Within r²SCAN, NbVPt6 (space group P4/mmm) is found to have a magnetization of 0.20 T and a degree of spin polarisation at the Fermi energy of 64 %.
Within r2SCAN+DMFT at 600 K with a fixed double counting, Co3Pt (space group P-6m2) (double counting: fixed, bands: r2scan, kelvin: 600) is found to have a proportion of states on the magnetic ions at the poorer edge of the DMFT band gap, defined as 0 if the gap is absent or set by a broad band of 0.00 %.
Within GGA-PBEsol, MgCd3SeTe3 (space group P3m1) (-0.75% uniaxial strain along [11-20]) is found to have a cell volume per atom of 32 Å^3/atom.
Ba3NiNb2O9 (space group P-3m1) was studied in HSE, where its computed bandgap energy equals 4.3 eV.
Within HSE06 + SOC, hole transport in LaPdScTe3 (space group P21/m) is found to have a maximum power factor divided by relaxation time at 300 K of 1.7 ×10¹⁰ W/(m K² s), a maximum power factor divided by relaxation time at 600 K of 4.6 ×10¹⁰ W/(m K² s) and a maximum power factor divided by relaxation time at 900 K of 6.0 ×10¹⁰ W/(m K² s).
Within r²SCAN, Sc5Ni4Ge4Si2 (space group Immm) is found to have an interband ε_2 at 3 eV of 15 and an interband ε_2 at 5 eV of 9.2.
HfTiInN (space group P-3m1) was studied in GGA-PBEsol (remark: without LO-TO splitting), where its ω_max(Γ) equals 571 cm^-1.
Cu2CdGeSe2S2 (space group C2) was studied in r²SCAN, where its stiffness coefficient c44 equals 38.4 GPa, its stiffness coefficient c55 equals 23.4 GPa, its stiffness coefficient c66 equals 38.8 GPa, its stiffness coefficient c15 equals -11.7 GPa, its stiffness coefficient c25 equals -0.8 GPa and its stiffness coefficient c35 equals 7.4 GPa.
hcp Cd was studied in LDA, where its aggregate shear modulus equals 27.1 GPa, its polycrystalline elastic modulus E equals 71.8 GPa, its isotropic Poisson's ratio equals 0.324, its single-crystal elastic constant C11 equals 140 GPa, its single-crystal elastic constant C12 equals 60.3 GPa and its single-crystal elastic constant C13 equals 51.2 GPa. Experimentally, it has a shear modulus of 24 GPa (polycrystal, cast block, average over directions, torsion), a Young's modulus of 49.6 GPa (293 K, isotropic aggregate), a Poisson's ratio of 0.29 (hexagonal, polycrystal, derived from measured elastic moduli), a C11 of 121 GPa (hcp, single crystal), a C12 of 39.8 GPa (single crystal, 298 K) and a C13 of 39.9 GPa (hexagonal, single crystal, 300 K).
Within r2SCAN+rVV10, Sn2Sb2Te5 (space group P-3m1) is found to have a lightness (L*) of 86, an a* coordinate in CIELAB color space of 1, a CIE b* of -3 and a chroma (C*_ab) of 3.
FrReF8 (space group P4/nmm) was studied in r²SCAN, where its number of electrons in occupied 5d states per Re atom equals 3.4, its band center ε_5d − E_VBM of occupied Re states equals -5.36 eV, its number of electrons in occupied 2p states per F atom equals 5.4 and its band center ε_2p − E_VBM of occupied F states equals -2.14 eV.
Within r2SCAN with HSE06 band edges, largely disordered Re3Pb on amorphous ZrO2 with 2 O/nm² between them (remark: a learned potential made the glass; doubtful) is found to have a p-type Schottky barrier height of 3.422 eV.